crystal	symmetry	functional	remark	result
Hf1 N12 Si8	P2₁/m, monoclinic	r²SCAN	-	magnetic moment 0.00 μB/formula unit
MnVSi2	P21	PBE	another spin order may be lower	magnetic moment 0.91 μB/formula unit
RuFeCoGa	P42/mmc	HSE03	another spin order may be lower	total magnetic moment per formula unit 4.97 μB
Mn2 O3	R-3, rhombohedral	HSE06	-	net moment per formula unit 0.00 μB
At1 Ba2 Bi1	P6₃/mmc, hexagonal	r2SCAN+rVV10	-	net moment 0.00 μB/formula unit
Ba1 Hg1 O2	I4/mcm, tetragonal	r²SCAN	-	net magnetic moment 0.00 μB per formula unit
Li2 Nb1 O6 Sb1	C2, monoclinic	r²SCAN	-	total magnetic moment per formula unit 0.00 μB
Al31Sn16SbTe16	P2	HSEsol	-	magnetic moment 0.00 μB per formula unit
As1 Nb1 V1	Pnma, orthorhombic	r²SCAN	-	net magnetic moment 0.00 μB per formula unit
CaCoO2	P4/mmm	PBEsol	another spin order may be lower	magnetic moment 1.73 μB/formula unit
K3AlF6	Fm-3m	r2SCAN+rVV10	-	net magnetic moment 0.00 μB per formula unit
Al1 I6 Y1	Fdd2, orthorhombic	r2SCAN+rVV10	-	total spin moment 0.00 μB per formula unit
CaCuP	P63/mmc	HSE06	-	magnetic moment 0.00 μB per formula unit
Be2 Cd1 Te3	Cc, monoclinic	r2SCAN+rVV10	-	net moment 0.00 μB/formula unit
B1 Pb1 Tm3	Pm-3m, cubic	r²SCAN	another spin order may be lower	net magnetic moment 5.52 μB/formula unit
RbAgFeF6	I-4m2	HSE06	-	magnetic moment 0.00 μB per formula unit